Compound & Symmetry & Theory & Lightness in the CIE L*a*b* color space & CIE a* & b* & CIELAB chroma C* \\
\hline
Si$_4$Zr$_5$ & P6$_3$/mcm & r²SCAN & 77 & -1 & 4 & 5 \\
LaPd2Al2 & I4/mmm & r²SCAN & 79 & 3 & 13 & 13 \\
CaHf$_2$N$_4$Sc & Imma & r²SCAN & 35 & -3 & -29 & 29 \\
Ga$_4$Pd$_3$Y$_2$ & Cmce & r²SCAN & 80 & 3 & 10 & 10 \\